* wurtzite GaN (P63mc), Ga–Fe defect pair (Ga_i–Fe_Ga): HSE06 (remark: Fe_Ga–Ga_i(+2) has rearranged away from the named sites) binding energy (positive if they attract) (Fe_Ga(0) + Ga_i(+2) → Fe_Ga–Ga_i(+2)) 3.18 eV
* wurtzite AlN (P63mc), Si on Al's site next to Zr on Al's site: HSE06 (remark: the host may rearrange around Si_Al–Zr_Al(-1)) binding energy (positive if they attract) (Si_Al(+1) + Zr_Al(-1) + e⁻ → Si_Al–Zr_Al(-1)) 1.34 eV
* diamond cubic Si, Co–Ge defect pair (Co_i–Ge_Si): HSE06 binding energy (positive if they attract) (Fermi level at the valence band's top) -0.01 eV, binding energy (positive if they attract) (Fermi level at mid-gap) -0.01 eV, binding energy (positive if they attract) (Fermi level at the conduction band's bottom) -0.06 eV, binding energy (positive if they attract) (between neutral defects) -0.05 eV
* m-O2Zr, Nb–Ca defect pair (NbZr–CaZr): HSE06 (remark: the host may rearrange around Ca_Zr(0)) binding energy (positive if they attract) (between neutral defects) 2.56 eV
* β-Ga2O3, In–C defect pair (InGa–CO): r²SCAN (remark: the host may rearrange around C_O–In_Ga(+2); the host may rearrange around C_O(+2)) binding energy (positive if they attract) (C_O(+2) + In_Ga(0) → C_O–In_Ga(+2)) -0.06 eV
* anatase O2Ti, vacancy–N defect pair (VO–NO): r²SCAN (remark: N_O–v_O(+7) may not be converged; a level of N_O–v_O may be missing) binding energy (positive if they attract) (N_O(+5) + v_O(+2) → N_O–v_O(+7)) -0.31 eV
* rutile O2Sn, H–vacancy defect pair (H_i–V_Sn): PBE0 (remark: v_Sn–H_i can rearrange into a lower defect; v_Sn can rearrange into a lower defect) binding energy (positive if they attract) (v_Sn(-3) + H_i(+1) → v_Sn–H_i(-2)) 3.06 eV
* monoclinic HfO2 (P21/c), Ca on Hf's site next to W on Hf's site: HSE06 (remark: the host may rearrange around Ca_Hf(0)) binding energy (positive if they attract) (between neutral defects) 5.03 eV
* ordered Hf0.5Zr0.5O2 (Pc), Sr–La defect pair (SrHf–LaHf), ordered alloy structure: r²SCAN (remark: the host may rearrange around La_Hf–Sr_Hf(-1)) binding energy (positive if they attract) (La_Hf(-1) + Sr_Hf(0) → La_Hf–Sr_Hf(-1)) -0.01 eV
* α-Al2O3 (R-3c), Y–Y defect pair (YAl–YAl): PBE0 binding energy (positive if they attract) (Y_Al(+1) + Y_Al(+1) → Y_Al–Y_Al(+2)) 0.05 eV, binding energy (positive if they attract) (Y_Al(0) + Y_Al(+1) → Y_Al–Y_Al(+1)) 0.26 eV, binding energy (positive if they attract) (Y_Al(0) + Y_Al(0) → Y_Al–Y_Al(0)) 0.10 eV
* zinc-blende AsGa, vacancy–Se defect pair (VAs–SeAs): HSE06 (remark: Se_As–v_As can rearrange into a lower defect; v_As can rearrange into a lower defect) binding energy (positive if they attract) (Se_As(+1) + v_As(+1) → Se_As–v_As(+2)) -0.07 eV
* 4H-SiC (P63mc), Ge on Si's site next to a vacancy of Si: HSE06 (remark: Ge_Si–v_Si can rearrange into a lower defect; v_Si can rearrange into a lower defect) binding energy (positive if they attract) (Fermi level at mid-gap) -0.05 eV